DFT results

ZrW4Se10 (zirconium tungsten selenide) [P-3m1] by rev-vdW-DF2 → energy of formation -0.46 eV per atom
TaV3S4Se4 [P3m1] by r²SCAN+D3(BJ) (remark: doubtful) → energy of formation -0.96 eV per atom